{"compound": "rubidium sodium niobium chloride RbNaNbCl₆", "space_group": "P-31c", "method": "r2SCAN+rVV10", "density-of-states mass of conduction electrons [mₑ]": 3.3, "effective DOS Nc (T = 300 K) [cm⁻³]": 1.5e+20, "energy separation to the next conduction band of the same spin [eV]": 0.00, "energy of the opposite-spin conduction band minimum above the CBM [eV]": 0.44, "hole effective mass [mₑ]": 8.3, "mh* (DOS) [mₑ]": 3.9}
{"compound": "Nb3O7F", "space_group": "Cmmm", "method": "DFT-r2SCAN", "density-of-states mass of conduction electrons [mₑ]": 1.3, "effective DOS Nc (T = 300 K) [cm⁻³]": 3.7e+19, "energy separation to the next conduction band [eV]": 0.17, "hole effective mass [mₑ]": 2.2, "mh* (DOS) [mₑ]": 3.9, "effective density of states in the valence band at room temperature [cm⁻³]": 2e+20}
{"compound": "C₁₀H₁₅ClN₄O₂S", "space_group": "P-1", "method": "r2SCAN+rVV10", "density-of-states mass of conduction electrons [mₑ]": 7.0, "effective DOS Nc (T = 300 K) [cm⁻³]": 4.7e+20, "energy separation to the next conduction band [eV]": 0.15, "hole effective mass [mₑ]": 38, "mh* (DOS) [mₑ]": 15, "effective density of states in the valence band at room temperature [cm⁻³]": 1.5e+21}
{"compound": "CsCm(SeO₄)₂", "space_group": "P-3", "method": "DFT-r2SCAN", "density-of-states mass of conduction electrons [mₑ]": 0.65, "effective DOS Nc (T = 300 K) [cm⁻³]": 1.3e+19, "energy separation to the next conduction band of the same spin [eV]": 0.35, "hole effective mass [mₑ]": 18, "mh* (DOS) [mₑ]": 18, "effective density of states in the valence band at room temperature [cm⁻³]": 1.8e+21}
{"compound": "FeGeOS", "space_group": "P212121", "method": "DFT-r2SCAN", "density-of-states mass of conduction electrons [mₑ]": 9.9, "effective DOS Nc (T = 300 K) [cm⁻³]": 7.8e+20, "energy separation to the next conduction band of the same spin [eV]": 0.00, "hole effective mass [mₑ]": 1.8, "mh* (DOS) [mₑ]": 2.0, "effective density of states in the valence band at room temperature [cm⁻³]": 7.2e+19}
{"compound": "orthorhombic perovskite LaGaO₃", "method": "DFT-r2SCAN", "density-of-states mass of conduction electrons [mₑ]": 0.48, "effective DOS Nc (T = 300 K) [cm⁻³]": 8.3e+18, "energy separation to the next conduction band [eV]": 0.50, "hole effective mass [mₑ]": 2.1, "mh* (DOS) [mₑ]": 5.4, "effective density of states in the valence band at room temperature [cm⁻³]": 3.1e+20}
{"compound": "lithium tantalum osmium germanide LiTaOsGe", "space_group": "F-43m", "method": "DFT-r2SCAN", "density-of-states mass of conduction electrons [mₑ]": 0.78, "effective DOS Nc (T = 300 K) [cm⁻³]": 1.7e+19, "energy separation to the next conduction band [eV]": 1.48, "hole effective mass [mₑ]": 0.51, "mh* (DOS) [mₑ]": 2.1, "effective density of states in the valence band at room temperature [cm⁻³]": 7.4e+19}
{"compound": "potassium iron neptunium nitride KFeNpN₃", "space_group": "P-1", "method": "DFT-r2SCAN", "density-of-states mass of conduction electrons [mₑ]": 3.1, "effective DOS Nc (T = 300 K) [cm⁻³]": 1.3e+20, "energy separation to the next conduction band of the same spin [eV]": 0.72, "hole effective mass [mₑ]": 23, "mh* (DOS) [mₑ]": 15, "effective density of states in the valence band at room temperature [cm⁻³]": 1.5e+21}
{"compound": "C₁₃H₁₀Br₂N₂", "space_group": "C2/c", "method": "r2SCAN+rVV10", "density-of-states mass of conduction electrons [mₑ]": 4.4, "effective DOS Nc (T = 300 K) [cm⁻³]": 2.3e+20, "energy separation to the next conduction band [eV]": 0.00, "hole effective mass [mₑ]": 7.7, "mh* (DOS) [mₑ]": 7.3, "effective density of states in the valence band at room temperature [cm⁻³]": 4.9e+20}
{"compound": "Rb2KRuO4", "space_group": "C2", "method": "DFT-r2SCAN", "density-of-states mass of conduction electrons [mₑ]": 9.2, "effective DOS Nc (T = 300 K) [cm⁻³]": 7e+20, "energy separation to the next conduction band of the same spin [eV]": 0.02, "hole effective mass [mₑ]": 14, "mh* (DOS) [mₑ]": 11, "effective density of states in the valence band at room temperature [cm⁻³]": 8.8e+20}
{"compound": "K3Tl3PbO8", "space_group": "R-3m", "method": "DFT-r2SCAN", "density-of-states mass of conduction electrons [mₑ]": 0.36, "effective DOS Nc (T = 300 K) [cm⁻³]": 5.5e+18, "energy separation to the next conduction band [eV]": 2.41, "hole effective mass [mₑ]": 2.7, "mh* (DOS) [mₑ]": 5.4, "effective density of states in the valence band at room temperature [cm⁻³]": 3.1e+20}
{"compound": "C22H24CdCl2N8O2S2", "space_group": "P-1", "method": "r2SCAN+rVV10", "density-of-states mass of conduction electrons [mₑ]": 8.8, "effective DOS Nc (T = 300 K) [cm⁻³]": 6.6e+20, "energy separation to the next conduction band [eV]": 0.02, "hole effective mass [mₑ]": 12, "mh* (DOS) [mₑ]": 12, "effective density of states in the valence band at room temperature [cm⁻³]": 1.1e+21}
{"compound": "Ag₂BeGeSe₄", "space_group": "I-4", "method": "DFT-r2SCAN", "density-of-states mass of conduction electrons [mₑ]": 0.15, "effective DOS Nc (T = 300 K) [cm⁻³]": 1.5e+18, "energy separation to the next conduction band [eV]": 1.38, "hole effective mass [mₑ]": 0.72, "mh* (DOS) [mₑ]": 0.88, "effective density of states in the valence band at room temperature [cm⁻³]": 2.1e+19}
{"compound": "magnesium manganese sulfide Mg₄MnS₅", "space_group": "C2/m", "method": "DFT-r2SCAN", "density-of-states mass of conduction electrons [mₑ]": 5.0, "effective DOS Nc (T = 300 K) [cm⁻³]": 2.8e+20, "energy separation to the next conduction band of the same spin [eV]": 0.02, "hole effective mass [mₑ]": 2.8, "mh* (DOS) [mₑ]": 4.3, "effective density of states in the valence band at room temperature [cm⁻³]": 2.3e+20}
{"compound": "rubidium holmium erbium oxide Rb₃HoEr₂O₆", "space_group": "C2/m", "method": "DFT-r2SCAN", "density-of-states mass of conduction electrons [mₑ]": 1.3, "effective DOS Nc (T = 300 K) [cm⁻³]": 3.7e+19, "energy separation to the next conduction band [eV]": 0.93, "hole effective mass [mₑ]": 2.2, "mh* (DOS) [mₑ]": 6.6, "effective density of states in the valence band at room temperature [cm⁻³]": 4.3e+20}
{"compound": "SrBe₂AsP", "space_group": "I4mm", "method": "DFT-r2SCAN", "density-of-states mass of conduction electrons [mₑ]": 0.89, "effective DOS Nc (T = 300 K) [cm⁻³]": 2.1e+19, "energy separation to the next conduction band [eV]": 0.08, "hole effective mass [mₑ]": 0.37, "mh* (DOS) [mₑ]": 1.3, "effective density of states in the valence band at room temperature [cm⁻³]": 3.5e+19}